Calculated properties

Q: What does HSE06 hybrid DFT give for NbFeNiAl [F-43m]?
A: The calculated band gap in one spin channel is 0.99 eV.

Q: What does HSE06 hybrid DFT give for NiInO3 [R3c]?
A: The calculated band gap in one spin channel is 4.12 eV.

Task: estimate the HSE06 hybrid DFT result for AmS [Fm-3m].
Answer: calculated band gap in one spin channel 3.45 eV

Task: estimate the HSE06 hybrid DFT result for Zn$_{2}$BaRbF$_{8}$ [I$\bar{4}$].
Answer: calculated band gap in one spin channel 7.57 eV

Task: estimate the HSE06 hybrid DFT result for RbNa$_{2}$C$_{2}$O$_{6}$ [C2/m].
Answer: calculated band gap in one spin channel 6.65 eV

Task: estimate the HSE06 hybrid DFT result for Cu$_{3}$SrRb$_{2}$F$_{12}$ [C2/m].
Answer: calculated band gap in one spin channel 2.23 eV

Q: What does HSE06 hybrid DFT give for Sr3Al2HfO9 [P-3m1]?
A: The calculated band gap in one spin channel is 7.09 eV.

Task: estimate the HSE06 hybrid DFT result for W$_{2}$CsO$_{6}$ [I4$_{1}$/amd].
Answer: calculated band gap in one spin channel 4.26 eV